{"formula": "Bi2Li2Th", "sg": "P-3m1", "xc": "LDA+SOC", "unit cell volume (5 atoms) [Å³]": 135.2}
{"formula": "GeInSe", "sg": "R-3m", "xc": "r²SCAN+rVV10", "unit cell volume (hexagonal axes, Z = 6) [Å³]": 490.9, "volume per atom [Å³]": 27.27}
{"formula": "zinc-blende beryllium oxide", "xc": "TPSS", "unit cell volume (8 atoms) [Å³]": 55.69}
{"formula": "CdMnTe2", "sg": "Cm", "xc": "vdW-DF2", "unit cell volume (Z = 2) [Å³]": 292.3}
{"formula": "Cl7CsPb3", "sg": "C2/m", "xc": "r²SCAN+rVV10", "unit cell volume [Å³]": 656.5, "number of formula units Z": 2}
{"formula": "potassium nonachloroditungstate(III) (K3W2Cl9)", "sg": "P63/m", "xc": "r²SCAN+U+rVV10", "unit cell volume [Å³]": 702.2, "number of formula units Z": 2, "volume per atom [Å³]": 25.08}
{"formula": "YbRhGaGe", "sg": "Pnma", "xc": "r²SCAN", "unit cell volume (16 atoms) [Å³]": 285.4}
{"formula": "InSmSr2", "sg": "Fm-3m", "xc": "PBE", "unit cell volume (Z = 4) [Å³]": 610.6}